DFT results

| Crystal | Space group | System | Theory | Static frequency of the lowest Γ-point optical phonon at 300 K from SCPH with a machine-learned potential [cm^-1] |
|---|---|---|---|---|
| CaAg2CdCl6 | R-3 | temperature: 300 | PET-OMAD, anharmonic (SCPH), static frequency at 300 K (on a structure that the potential relaxed and DFT didn't) | 26 |
| K3CoF6 | Fm-3m | temperature: 300 | PET-OMat, anharmonic (SCPH), static frequency at 300 K, on a structure that the potential relaxed and DFT didn't | -45 |
| CsF | P6_3/mmc | temperature: 300 | PET-OMAD, anharmonic (SCPH), static frequency at 300 K (on a structure that the potential relaxed and DFT didn't) | 26 |
| Ag2Pb3Se4 | R-3m | temperature: 300 | PET-MAD, anharmonic (SCPH), static frequency at 300 K, on a structure that the potential relaxed and DFT didn't | 26 |
| Rb3AuGe4 | Pmmn | temperature: 300 | PET-OMat, anharmonic (SCPH), static frequency at 300 K, on a structure that the potential relaxed and DFT didn't | 19 |
| CsAsF6 | P3m1 | temperature: 300 | PET-MAD, anharmonic (SCPH), static frequency at 300 K, on a structure that the potential relaxed and DFT didn't | 21 |
| PbBrCl | Pmn21 | temperature: 300 | PET-OMAD, anharmonic (SCPH), static frequency at 300 K (on a structure that the potential relaxed and DFT didn't) | 32 |
| HgNiF6 | R-3m | temperature: 300 | PET-OMat, anharmonic (SCPH), static frequency at 300 K (on a structure that the potential relaxed and DFT didn't) | -32 |